First-principles data

compound	symmetry	system	method	remark	result
barium chromate(VI)	Cmcm	(001) facet, 11.9 Å thin film	GGA-PBEsol	-	CBM depth below vacuum 4.46 eV
Pm-3m Ba3SnO(110) on C2/c Lu2SiO5(20-1)	-	-	r²SCAN+rVV10	-	minimum interfacial distance 2.06 Å; interface dipole barrier -0.59 eV
Ti2ZrS4Se2	P3m1	-1% equibiaxial strain in (0001)	r²SCAN+D3(BJ)	-	volume 20.9 Å^3/atom
indium(III) phosphide	-	-	r²SCAN	-	Fröhlich binding energy for holes 12 meV; electron polaron binding energy (Fröhlich model) 5 meV
Cs4PrAc3O8	R-3m	-	HSE06	4f levels left out	calculated band gap 3.69 eV
Hf2TaNi	P4/mmm	-	PET-OMat-S (machine-learned potential)	-	c44 73.46 GPa; ν_VRH 0.326; v_L (polycrystal) 4.023 km s⁻¹; polycrystalline transverse sound velocity 2.046 km s⁻¹; Debye temperature from elastic constants 259.9 K
NbRuB	Pmma	(101) facet	r²SCAN	-	WF 3.94 eV
Ca3Y2Pt4	P21/c	-	r²SCAN	-	resistivity–mean free path product along the worst axis 39.1 ×10⁻¹⁶ Ω m²
SrPt2O6	P-31m	for T = 600 K	r²SCAN	-	median heat-carrier MFP 11 nm; median velocity of the phonons responsible for heat conduction 2.2 km s⁻¹; median τ of heat-carrying phonons 4.9 ps
Te2SO7	Pmn2_1	-	r²SCAN+rVV10 and r²SCAN	-	electron Fröhlich parameter α_e 3.02; polaron binding energy for electrons 162 meV; electron polaron effective mass 1.6 m₀; Fröhlich coupling constant α for holes 4.85; polaron binding energy E_p (holes) 272 meV; polaron mass for holes 9.5 m₀
BaYSe2F	P4/mmm	holes	r²SCAN with spin–orbit coupling	-	thermopower S with 1e+18 carriers/cm³ at room temperature 434 μV/K; thermopower S with 1e+19 carriers/cm³ at room temperature 242 μV/K; thermopower S with 1e+20 carriers/cm³ at room temperature 92 μV/K; thermopower S with 1e+21 carriers/cm³ at room temperature 55 μV/K
Sn16TeS31	R3m	-	r²SCANh	-	volume 23.8 Å^3/atom
Ba2CoO4	Cmcm	-	r²SCAN+U	-	energy above the hull (EAH) 122 meV per atom; calculated density 4.84 g/cm³
ZnMnCr4Se8	F-43m	-	r²SCAN	-	max. phonon frequency 294 cm⁻¹; first moment of the normalized phonon density of states 178 cm⁻¹; first-moment Debye temperature 341 K; largest gap in the vibrational density of states (VDOS) 16 cm⁻¹; zero-point vibrational energy 33.0 meV per atom; specific heat at constant volume at 298 K 0.340 J g⁻¹ K⁻¹
Mg2RhH5	P4/nmm	-	r²SCAN	-	energy above the hull (EAH) 0.0 meV per atom; cohesive energy 2.95 eV/atom; calculated density 3.65 g/cm³
Ir(111) bonded to Al2O3(01−12) (corundum structure)	-	-	r²SCAN+rVV10	-	interfacial distance 2.13 Å